| crystal | symmetry | theory | remark | total spin moment per formula unit [μB] |
|---|---|---|---|---|
| InSe4Y5 | I4/m | r2SCAN+rVV10 | - | 0.00 |
| Fe3Hf2V3W2Zr2 | R3m | BEEF-vdW | another spin order may be lower | 3.75 |